| Formula | Symmetry | Case | Functional | Result |
|---|---|---|---|---|
| Ca(OH)2 | P21/c | - | r2SCAN | isochoric specific heat capacity (298 K) 1.04 kJ/(kg K) |
| Ag2IrF7 | C2/c, #15 | - | r2SCAN | conduction-band density-of-states effective mass 8.6 m_e; 300 K effective density of conduction-band states NC 6.4e+20 per cm³; energy separation to the next conduction band 0.00 eV; hole effective mass mh* 6.1 m_e; hole DOS effective mass 8.7 m_e; valence-band effective DOS at 300 K 6.5e+20 per cm³ |
| CsLi2ScBr6 | R-3 | - | PET-MAD-S 1.6 (machine-learned potential) | elastic stiffness constant C44 4.49 GPa; Voigt-Reuss-Hill Poisson ratio ν_VRH 0.282; vL (polycrystal) 2.675 km/s; vt (polycrystal) 1.474 km/s; ΘD (elastic) 150.7 K |
| Pnma platinum silicide (100)/Pnma distrontium silicide (010) junction | - | - | r2SCAN+rVV10 | shortest nearest-neighbour distance across the interface 2.30 Å; interface dipole potential 2.72 eV |
| SrSnS3 | Pnma, #62 | - | HSE06+D3 | volume per atom 21.6 Å³ per atom |
| PrSmO2Cl2 | P4mm | - | r2SCAN | electron effective mass in the ab plane 0.46 m_e; electron effective mass along the c axis 0.73 m_e |
| La4PdSn | P21/m | - | r2SCAN | density of states at the Fermi level 1.04 per eV per atom |
| Ca2CuO3 | Immm, #71 | - | r2SCAN | αa (300 K) 19.3 10⁻⁶/K; linear thermal expansion coefficient αb at 300 K 9.1 10⁻⁶/K; linear thermal expansion coefficient along the c axis at 300 K 9.4 10⁻⁶/K |
| Zn3TeSe2 | Cc | - | r2SCAN+rVV10 and r2SCAN | frequency of the most intense Raman mode 178 1/cm; percentage contribution of the strongest mode to the total integrated Raman intensity 25; Raman efficiency dS/dΩ of the most intense line 78 ×10⁻⁹ per cm per sr; Raman efficiency (total) 310 ×10⁻⁹ per cm per sr; orientationally averaged clamped-ion permittivity 6.94 |
| In2SnSe | I-42d, #122 | - | r2SCAN+rVV10 | phonon MFP at 50% of cumulative κL at 300 K from the Boltzmann transport equation with r2SCAN 98.5 nm; four-phonon scattering fraction for heat-carrying modes at 300 K from the Boltzmann transport equation with r2SCAN 20.2 % |
| W8Mn | I4/mmm, #139 | - | r2SCAN | B0 283 GPa |
| C3H2K2O5 | P21/c, #14 | - | r2SCAN+rVV10 | energy above the hull (EAH) 117 meV/atom; atomization energy per atom 5.00 eV atom⁻¹; calculated density 2.15 g/cm^3 |
| NaCdPO4 | Pnma, #62 | calculated at 600 K | r2SCAN | κL along a 1.3 W/mK; κL,b 1.8 W/mK; lattice thermal conductivity along the c axis 1.6 W/mK |
| Na2InVF8 | Cmmm, #65 | - | r2SCAN + SOC | magnetization due to electron spin 0.14 T |
| La4PdSn3 | Pmm2, #25 | - | r2SCAN | Drude plasma energy ħΩ_p 2.08 eV; square root of the mean-square Fermi velocity 2.90 ×10⁵ m/s; product of resistivity and mean free path 35.4 ×10⁻¹⁶ Ω m²; lowest plasma frequency ωp 1.08 eV; highest plasma frequency ωp in any direction 2.82 eV; product of resistivity and electron mean free path along the most favourable axis 20.0 ×10⁻¹⁶ Ω m² |
| Ta2VB4 | Immm, #71 | - | r2SCAN | average interband dielectric loss factor ε″ over the 800–2500 nm band 29 |